Simulation summary

HSE run on K2LiGaF6 (#225), substitutional Mg on the Ga site (Mg_Ga) (remark: further charges may be stable) finished: (1−/0) acceptor level above the valence band = 1.36 eV, (1−/0) acceptor level below the conduction band = 7.67 eV
r²SCAN run on Ba2Sb2O5 (Pnma) finished: mean atomic volume = 21 Å^3/atom
HSE06 with spin–orbit coupling run on Zr2FePdSb2 (#122), n-type carriers finished: absolute Seebeck coefficient S(T = 600 K) at doping level N = 1e+18 cm⁻³ = -626 μV K⁻¹, absolute Seebeck coefficient S(T = 600 K) at doping level N = 1e+19 cm⁻³ = -428 μV K⁻¹, absolute Seebeck coefficient S(T = 600 K) at doping level N = 1e+20 cm⁻³ = -238 μV K⁻¹, absolute Seebeck coefficient S(T = 600 K) at doping level N = 1e+21 cm⁻³ = -95 μV K⁻¹
r²SCAN+U run on franklinite (zinc ferrite), neutral missing O atom (v_O), O-rich finished: formation enthalpy = 4.4 eV
HSE run on K2FeF4 (#139) finished: largest magnitude of the magnetisation integrated over one Fe-centred atomic sphere = 3.44 Bohr magnetons
r²SCAN run on ScNi–Si(001) interface finished: interface energy per unit area = -0.71 J m-2
r²SCAN run on AgNb14O36 (#71) finished: average Bader volume of Ag = 21.6 Å³, average Bader volume of Nb = 9.4 Å³, average Bader volume of O = 15.2 Å³
r²SCAN+rVV10 run on Nb(110) [Im-3m] grown on YGa2(10-11) [P6/mmm] finished: interfacial work of separation = 3.06 J m-2, smallest cross-interface atomic separation = 2.67 angstrom, Φ(Nb) − Φ(YGa2) = 0.53 eV
r²SCAN run on TaRh8 (#139) finished: g(E_F) = 0.96 per eV per atom
r²SCAN+rVV10 run on Pd3IrSe8 (#166) finished: E_exf = 28.3 meV/Å^2, exfoliation energy per atom = 111 meV atom⁻¹, exfoliation energy E_exf referenced to a more stable stacking sequence = 39.3 meV/Å^2, density of states D(E_F) of the free-standing layer = 0.61 per eV per atom
r²SCAN run on KRuInH6 (#149) finished: convex hull distance ΔE_hull = 0.0 meV atom⁻¹, cohesive energy per atom = 2.80 eV per atom, theoretical density = 3.72 g/cm³
HISS+SOC run on AgBiSF2 (Cmcm), (100) surface, 5.7 Å film finished: calculated E_gap = 3.7 eV
r²SCAN run on CaMgAu2 (#166) finished: density of states within about 0.2 eV of the Fermi energy = 0.441 states/eV per atom, average v_F = 7.797 10⁵ m/s
r²SCAN run on La8In2Al (#12) finished: mean atomic volume = 33 Å^3/atom
r²SCAN+rVV10 shifted to the HSE06 gap run on SnICl (Pnma) finished: real part of the refractive index for E ∥ a at 589 nm = 2.56, refractive index along the b axis at 589 nm = 2.88, refractive index along the c axis at 589 nm = 2.62
r²SCAN+D4 run on LiY2NCl2 (#164) finished: net magnetization = 0.0 μB per atom
HSE run on C7H12AlBCl6N2 (#4) finished: calculated E_gap = 3.9 eV
r²SCAN+rVV10 run on AgPuI4 (#10) finished: electron DOS mass m_de = 20 m0, CB effective density of states at 300 K = 2.3e+21 per cm³, gap to the next-higher conduction band in the same spin channel = 0.15 eV, hole effective mass = 1.2 m0, effective hole mass in the layer plane = 0.93 m0, valence band DOS mass = 1.4 m0
r²SCAN, with independent particles run on SrZn2Sb2 (P-3m1) finished: extinction coefficient k of the film at 365 nm = 2.96, thin-film refractive index (n) at λ = 365 nm = 3.46
r²SCAN run on Zr2Fe5B4 (#69) finished: V_zz(Zr) = 4.80 ×10²¹ V/m², asymmetry parameter of the electric field gradient at Zr = 0.29, magnitude of e²qQ/h at the Zr site = 20.4 MHz, highest Zr NQR frequency = 6.03 MHz, V_zz(B) = 1.04 ×10²¹ V/m², asymmetry parameter of the electric field gradient at B = 0.61
HSE06 with spin–orbit coupling run on CdSbS2Br (C2/m), electrons finished: (S²σ/τ)_max at T = 300 K = 13 ×10¹⁰ W/(m K² s), (S²σ/τ)_max at T = 600 K = 26 ×10¹⁰ W/(m K² s), (S²σ/τ)_max at T = 900 K = 34 ×10¹⁰ W/(m K² s)
r²SCAN run on Cu6NbVSe8 (#111) finished: maximum polar-mode LO frequency ω_LO = 353 cm-1
r²SCAN run on Mg3IrZn8 (#160) finished: compression modulus = 99 GPa
r²SCAN run on Rb2K4AuO (P1) finished: Au 5d partial density of states at the Fermi level per eV per Au atom = 0.007, O 2p partial density of states at the Fermi level per eV per O atom = 0.087